{"compound": "monoclinic Bi2SrO4", "space_group": "C2, monoclinic", "method": "optB86b-vdW", "theoretical density [g/cm^3]": 7.27, "experimental value": "Bi2SrO4 (C2/m): density = 7.392 g/cm³ (from XRD lattice parameters)"}
{"compound": "orthorhombic Al2In3Sr3", "space_group": "Cmcm, orthorhombic", "method": "r²SCAN", "G [GPa]": 28.2, "elastic modulus (E) [GPa]": 68.4, "Poisson's ratio": 0.21, "theoretical density [g/cm^3]": 4.66, "modulus of hydrostatic compression [GPa]": 39.5, "AU": 0.12}
{"compound": "monoclinic In2AuAg6", "space_group": "C2/m, monoclinic", "method": "r²SCAN", "ΔEf [eV atom⁻¹]": -0.1}
{"compound": "tetragonal NbTiGe", "space_group": "P4/nmm, tetragonal", "method": "WC", "remark": "doubtful: it includes the strain energy of another functional's geometry", "ΔEf [eV atom⁻¹]": -0.5}
{"compound": "triclinic C8H8Cl2N4Pd", "space_group": "P-1, triclinic", "method": "r2SCAN+rVV10 shifted to the HSE06 gap", "RI (long-wavelength limit)": 1.87, "high-frequency dielectric constant ε∞": 3.50, "index of refraction at 589 nm": 1.92, "optical birefringence (λ → ∞)": 0.275, "589 nm birefringence": 0.304, "Abbe number (νd)": 22}
{"compound": "orthorhombic La5Ge2P2", "space_group": "Cmce, orthorhombic", "method": "r2SCAN+rVV10", "ħω_p [eV]": 1.81, "rms Fermi velocity ⟨v_F²⟩^(1/2) [×10⁵ m/s]": 2.05, "figure of merit ρ0λ [×10⁻¹⁶ Ω m²]": 32.9, "lowest plasma frequency ωp [eV]": 1.54, "largest intraband plasma frequency [eV]": 1.99, "resistivity–mean free path product along the best axis [×10⁻¹⁶ Ω m²]": 27.8}
{"compound": "C13H14BrNO2S2", "space_group": "P-1", "method": "r2SCAN+rVV10", "magnitude of the Br quadrupole coupling constant [MHz]": 562, "maximum bromine nuclear quadrupole resonance (NQR) frequency [MHz]": 281}
{"compound": "tetragonal RhZnCuF6", "space_group": "P42nm, tetragonal", "method": "HSE", "calculated Eg^dir [eV]": 1.36, "bandgap calculated with spin–orbit coupling (SOC) [eV]": 1.27}
{"compound": "monoclinic Mn2La2Si2C", "space_group": "C2/m, monoclinic", "method": "r²SCAN", "net spin moment [μB per atom]": 0.0}
{"compound": "MgZn3S4", "space_group": "Pm", "system": "electrons", "method": "r2SCAN + SOC", "thermoelectric power at 900 K and a carrier density of 1e+18 cm⁻³ [μV/K]": -443, "thermoelectric power at 900 K and a carrier density of 1e+19 cm⁻³ [μV/K]": -250, "thermoelectric power at 900 K and a carrier density of 1e+20 cm⁻³ [μV/K]": -94}
{"compound": "monoclinic CuBaP2", "space_group": "P2/m, monoclinic", "method": "r²SCAN", "mean imaginary part of the interband dielectric function from 800 to 2500 nm": 12}
{"compound": "amorphous Al30.3Zr8.1O61.6", "method": "r2SCAN with HSE06's shift", "remark": "a learned potential made the glass", "calculated Tauc gap [eV]": 5.430, "index of refraction at 633 nm": 1.815}